formula; symmetry; method; result
NbNiPTa; P21/m, no. 11; r2SCAN meta-GGA; "Bader partial charge averaged over Ta sites 1.17 e; Bader partial charge averaged over Nb sites 1.12 e; Bader partial charge averaged over Ni sites -0.93 e; Bader partial charge averaged over P sites -1.36 e"
F13Mo2Na5; C2/m, no. 12; r2SCAN+U; "Bader partial charge averaged over Na sites 0.91 e; Bader partial charge averaged over Mo sites 2.62 e; Bader partial charge averaged over F sites -0.75 e"
CdLa2O2Se2; P42/nmc, no. 137; r2SCAN meta-GGA; "Bader partial charge averaged over La sites 2.06 e; Bader partial charge averaged over Cd sites 0.77 e; Bader partial charge averaged over O sites -1.34 e; Bader partial charge averaged over Se sites -1.09 e"
AgMnZr2; P4/mmm, no. 123; r2SCAN meta-GGA; "Bader partial charge averaged over Zr sites 0.93 e; Bader partial charge averaged over Mn sites -0.79 e; Bader partial charge averaged over Ag sites -1.07 e"
La2O2P2PdRh; P-4m2, no. 115; r2SCAN meta-GGA; "Bader partial charge averaged over La sites 2.01 e; Bader partial charge averaged over Rh sites -0.21 e; Bader partial charge averaged over Pd sites -0.20 e; Bader partial charge averaged over P sites -0.46 e; Bader partial charge averaged over O sites -1.35 e"
GdTaC2; R-3m; r2SCAN meta-GGA; "Bader partial charge averaged over Gd sites 1.61 e; Bader partial charge averaged over Ta sites 2.08 e; Bader partial charge averaged over C sites -1.85 e"
LiC6; P6/mmm; r2SCAN meta-GGA; "Bader partial charge averaged over Li sites 0.89 e; Bader partial charge averaged over C sites -0.15 e"
NdSbTe; P4/nmm, no. 129; r2SCAN+rVV10; "Bader partial charge averaged over Nd sites 1.65 e; Bader partial charge averaged over Sb sites -0.52 e; Bader partial charge averaged over Te sites -1.13 e"
CeCl6H2; C2/c, no. 15; r2SCAN+rVV10; "Bader partial charge averaged over Ce sites 2.20 e; Bader partial charge averaged over H sites 0.35 e; Bader partial charge averaged over Cl sites -0.48 e"
PrPd2O4; I41/a; r2SCAN meta-GGA; "Bader partial charge averaged over Pr sites 2.26 e; Bader partial charge averaged over Pd sites 1.02 e; Bader partial charge averaged over O sites -1.08 e"
Cu14Se10Tl5; C2/m, no. 12; r2SCAN meta-GGA; "Bader partial charge averaged over Tl sites 0.57 e; Bader partial charge averaged over Cu sites 0.33 e; Bader partial charge averaged over Se sites -0.74 e"
YMg14Mn; Amm2; r2SCAN meta-GGA; "Bader partial charge averaged over Mg sites 0.23 e; Bader partial charge averaged over Mn sites -3.31 e"
Br6Cs2InTl; P21/c, no. 14; r2SCAN+rVV10; "Bader partial charge averaged over Cs sites 0.87 e; Bader partial charge averaged over Tl sites 0.69 e; Bader partial charge averaged over In sites 1.52 e; Bader partial charge averaged over Br sites -0.66 e"
Nb2C; Pbcn; r2SCAN meta-GGA; "Bader partial charge averaged over Nb sites 0.99 e; Bader partial charge averaged over C sites -1.98 e"
Ge2MoPt2Si; Pmc21, no. 26; r2SCAN meta-GGA; "Bader partial charge averaged over Mo sites 0.52 e; Bader partial charge averaged over Pt sites -0.84 e; Bader partial charge averaged over Ge sites 0.26 e; Bader partial charge averaged over Si sites 0.65 e"
F8GeZn2; C2/m, no. 12; r2SCAN meta-GGA; "Bader partial charge averaged over Zn sites 1.55 e; Bader partial charge averaged over Ge sites 2.83 e; Bader partial charge averaged over F sites -0.74 e"
O15Sr4Ti5Y; C2/m, no. 12; r2SCAN+U; "Bader partial charge averaged over Sr sites 1.63 e; Bader partial charge averaged over Y sites 2.29 e; Bader partial charge averaged over Ti sites 2.32 e; Bader partial charge averaged over O sites -1.36 e"
Ba3Cl2O4Te; Amm2, no. 38; r2SCAN meta-GGA; "Bader partial charge averaged over Ba sites 1.58 e; Bader partial charge averaged over Te sites 2.24 e; Bader partial charge averaged over Cl sites -0.84 e; Bader partial charge averaged over O sites -1.33 e"
AgB2Br8Cs; P-3, no. 147; r2SCAN+rVV10; "Bader partial charge averaged over Cs sites 0.85 e; Bader partial charge averaged over Ag sites 0.55 e; Bader partial charge averaged over B sites 1.49 e; Bader partial charge averaged over Br sites -0.55 e"
NiCu2; Cmcm; r2SCAN meta-GGA; "Bader partial charge averaged over Ni sites -0.05 e; Bader partial charge averaged over Cu sites 0.03 e"
In3IrPtY3; P-6, no. 174; r2SCAN meta-GGA; "Bader partial charge averaged over Y sites 1.67 e; Bader partial charge averaged over Ir sites -1.97 e; Bader partial charge averaged over Pt sites -1.73 e; Bader partial charge averaged over In sites -0.44 e"
ILa2Si2; Imma, no. 74; r2SCAN+rVV10; "Bader partial charge averaged over La sites 1.41 e; Bader partial charge averaged over Si sites -1.02 e; Bader partial charge averaged over I sites -0.77 e"
BeF6GdRb; P21/m, no. 11; r2SCAN meta-GGA; "Bader partial charge averaged over Rb sites 0.92 e; Bader partial charge averaged over Gd sites 2.38 e; Bader partial charge averaged over Be sites 1.78 e; Bader partial charge averaged over F sites -0.85 e"
AgCa2Cu3Ge4; P-4m2, no. 115; r2SCAN meta-GGA; "Bader partial charge averaged over Ca sites 1.41 e; Bader partial charge averaged over Cu sites -0.27 e; Bader partial charge averaged over Ag sites -0.37 e; Bader partial charge averaged over Ge sites -0.41 e"
Cu6Zn3Ga2; C2/m; r2SCAN meta-GGA; "Bader partial charge averaged over Cu sites -0.13 e; Bader partial charge averaged over Zn sites 0.16 e; Bader partial charge averaged over Ga sites 0.14 e"
ZrNbTe4; C2/m; r2SCAN+rVV10; "Bader partial charge averaged over Zr sites 1.67 e; Bader partial charge averaged over Nb sites 1.28 e; Bader partial charge averaged over Te sites -0.74 e"
Ag5Au4Cu2; P2/m, no. 10; r2SCAN meta-GGA; "Bader partial charge averaged over Cu sites 0.29 e; Bader partial charge averaged over Ag sites 0.16 e; Bader partial charge averaged over Au sites -0.35 e"
Hf2MgN4Ti; Imma, no. 74; r2SCAN meta-GGA; "Bader partial charge averaged over Mg sites 1.73 e; Bader partial charge averaged over Hf sites 2.19 e; Bader partial charge averaged over Ti sites 1.83 e; Bader partial charge averaged over N sites -1.98 e"
Ag3Sc2Y; P4/mmm, no. 123; r2SCAN meta-GGA; "Bader partial charge averaged over Y sites 1.57 e; Bader partial charge averaged over Sc sites 1.55 e; Bader partial charge averaged over Ag sites -1.55 e"
Au4Ba8Pd; R-3m, no. 166; r2SCAN meta-GGA; "Bader partial charge averaged over Ba sites 0.94 e; Bader partial charge averaged over Pd sites -1.63 e; Bader partial charge averaged over Au sites -1.47 e"
Al3La9O2; P-3m1, no. 164; r2SCAN meta-GGA; "Bader partial charge averaged over La sites 0.94 e; Bader partial charge averaged over Al sites -1.71 e; Bader partial charge averaged over O sites -1.47 e"
GaSn2Y2; C2/m, no. 12; r2SCAN meta-GGA; "Bader partial charge averaged over Y sites 1.55 e; Bader partial charge averaged over Ga sites -0.74 e; Bader partial charge averaged over Sn sites -1.18 e"